Simulation summary

| compound | symmetry | case | functional | lowest optical-branch frequency at the BZ center (negative for an imaginary mode) [1/cm] |
|---|---|---|---|---|
| InAl4N3As2 | R3m, No. 160 | - | PBEsol | 42.03 |
| h-TiAl2 | - | (100) in-plane biaxial strain of -3%, no out-of-plane cell relaxation | EAM (force field) | 216.4 |